Computed values

Formula & Symmetry & Functional & Maximum hopping amplitude t_max of the frontier d bands [eV] & Spread in frontier d-orbital energies εd [eV] & W (frontier d-orbital bandwidth) [eV] & Number of dimensions spanned by the strong hopping paths \\
\hline
Ruddlesden-Popper Sr₃Mo₂O₇ & #139 & DFT (r2SCAN) & 0.419 & 0.03 & 3.70 & 2 \\
Sr₃Er₂Ru₁₂O₃₆ & #166 & DFT (r2SCAN) & 0.488 & 0.32 & 2.38 & 2 \\